Simulation summary

LiZnTiWO₆ in R3 | r²SCAN+rVV10 | plasma frequency along the a axis 2.95 eV | ħω_p,b 2.95 eV | ω_p (E ∥ c) 3.48 eV | largest principal plasma frequency 3.48 eV
LiNdTe₅Se in Pmmn | r²SCAN | plasma frequency along the a axis 9.04 eV | ħω_p,b 8.85 eV | ω_p (E ∥ c) 0.18 eV | in-plane ⟨ω_p⟩ (r2SCAN) 8.95 eV
Sn₄SbTe₇ in P3̄m1 | r²SCAN+rVV10 | plasma frequency along the a axis 2.73 eV | ħω_p,b 2.73 eV | ω_p (E ∥ c) 2.08 eV | largest principal plasma frequency 2.73 eV